Computed values

formula, symmetry, method, result
Rb4FeS4, P42/nmc, r2SCAN+rVV10, Curie transition temperature 26 K; mean-field estimate of the ordering temperature 37 K; Curie–Weiss temperature 37 K; magnon bandwidth 13 meV; spin wave stiffness D 35 meV Å²; A_exch 0.20 pJ/m
MgMnV4O12, C2, r2SCAN+U, Curie transition temperature 6.8 K; mean-field estimate of the ordering temperature 12 K; Curie–Weiss temperature 12 K; magnon bandwidth 2.6 meV; spin wave stiffness D 4.1 meV Å²; A_exch 0.03 pJ/m
Li4Ni3Mn(PO4)4, Pm, r2SCAN+U, Curie transition temperature 32 K; mean-field estimate of the ordering temperature 49 K; Curie–Weiss temperature -37 K; magnon bandwidth 15 meV; spin wave stiffness D 86 meV Å²; A_exch 0.37 pJ/m
Gd2I5, P21/m, r2SCAN+rVV10, Curie transition temperature 58 K; mean-field estimate of the ordering temperature 324 K; Curie–Weiss temperature 316 K; magnon bandwidth 41 meV